{"formula": "GaN: GaN with 1 Si added and 2 Ga removed, in charge state −2, structure ce1e17", "xc": "PBEsol", "energy from the start [eV]": -0.53}
{"formula": "Mg2GeS2Cl2", "sg": "P2_1/m, monoclinic", "case": "gap: G0W0", "xc": "the Bethe-Salpeter equation (on r2SCAN's bands)", "binding energy of the lowest singlet exciton by the Bethe-Salpeter equation [eV]": 0.349, "separation of the first bright exciton from the lowest singlet [meV]": 0.000, "separation of the lowest singlet from the first that isn't dark [meV]": 0.000, "total oscillator strength of the first bright exciton [per nm³]": 0.23, "best-polarised oscillator strength of the first bright exciton [per nm³]": 0.7, "height of the lowest singlet exciton above the lowest triplet [meV]": 94.9}
{"formula": "RbSbSe2", "sg": "C2/c, monoclinic", "xc": "DFT-r2SCAN", "electronic permittivity": 5.59}
{"formula": "Sb4AsTe4Br", "sg": "Cm", "case": "sheet, 1 layer", "xc": "PBE+D3(BJ)", "cleavage energy [J/m2]": 0.42}